| Compound | Space group | System | Functional | Remark | Result |
|---|---|---|---|---|---|
| zirconium pyrophosphate | Pnnm, No. 58 | electrons in the conduction band | HSE06 + SOC | - | Seebeck coefficient at 900 K (doping 1e+18 per cm³) -671 μV/K; Seebeck coefficient at 900 K (doping 1e+19 per cm³) -474 μV/K; Seebeck coefficient at 900 K (doping 1e+20 per cm³) -285 μV/K; Seebeck coefficient at 900 K (doping 1e+21 per cm³) -144 μV/K |
| BaMg2P2 | P-3m1, No. 164 | electrons in the conduction band | r2SCAN + SOC | - | Seebeck coefficient at 900 K (doping 1e+18 per cm³) -674 μV/K; Seebeck coefficient at 900 K (doping 1e+19 per cm³) -476 μV/K; Seebeck coefficient at 900 K (doping 1e+20 per cm³) -282 μV/K; Seebeck coefficient at 900 K (doping 1e+21 per cm³) -111 μV/K |
| Y2Mo4O15 | P21/c | electrons | HSE06 + SOC | - | Seebeck coefficient at 900 K (doping 1e+18 per cm³) -740 μV/K; Seebeck coefficient at 900 K (doping 1e+19 per cm³) -542 μV/K; Seebeck coefficient at 900 K (doping 1e+20 per cm³) -344 μV/K; Seebeck coefficient at 900 K (doping 1e+21 per cm³) -148 μV/K |
| monocalcium phosphate | P-1, No. 2 | electrons in the conduction band | HSE06 + SOC | - | Seebeck coefficient at 900 K (doping 1e+18 per cm³) -549 μV/K; Seebeck coefficient at 900 K (doping 1e+19 per cm³) -352 μV/K; Seebeck coefficient at 900 K (doping 1e+20 per cm³) -168 μV/K |
| Hg5SeS4 | P3m1, No. 156 | electrons in the conduction band | r2SCAN + SOC | The undoped crystal's own electrons and holes change the coefficient by 10 μV/K or more up to 10¹⁹ per cm³ at 300 K, up to 10¹⁹ at 600 K and up to 10¹⁹ at 900 K, and the second set's often at heavier doping and lower temperature too. Those values hang on the gap, and on giving electrons and holes the same relaxation time. r2SCAN can close a real gap | Seebeck coefficient at 900 K (doping 1e+18 per cm³) -82 μV/K; Seebeck coefficient at 900 K (doping 1e+19 per cm³) -89 μV/K; Seebeck coefficient at 900 K (doping 1e+20 per cm³) -63 μV/K |
| Na3LiP2O7 | C2221 | holes | r2SCAN + SOC | The holes are so heavy that they may hop rather than move in bands, which the calculation assumes | Seebeck coefficient at 900 K (doping 1e+18 per cm³) 859 μV/K; Seebeck coefficient at 900 K (doping 1e+19 per cm³) 660 μV/K; Seebeck coefficient at 900 K (doping 1e+20 per cm³) 462 μV/K; Seebeck coefficient at 900 K (doping 1e+21 per cm³) 264 μV/K |
| Mg4P6N12Te | I-43m | holes | HSE06 + SOC | - | Seebeck coefficient at 900 K (doping 1e+18 per cm³) 791 μV/K; Seebeck coefficient at 900 K (doping 1e+19 per cm³) 593 μV/K; Seebeck coefficient at 900 K (doping 1e+20 per cm³) 394 μV/K; Seebeck coefficient at 900 K (doping 1e+21 per cm³) 193 μV/K |
| K2C2O4·H2O | C2/c, No. 15 | electrons in the conduction band | HSE06 + SOC | The electrons are so heavy that they may hop rather than move in bands, which the calculation assumes | Seebeck coefficient at 900 K (doping 1e+18 per cm³) -790 μV/K; Seebeck coefficient at 900 K (doping 1e+19 per cm³) -592 μV/K; Seebeck coefficient at 900 K (doping 1e+20 per cm³) -392 μV/K; Seebeck coefficient at 900 K (doping 1e+21 per cm³) -189 μV/K |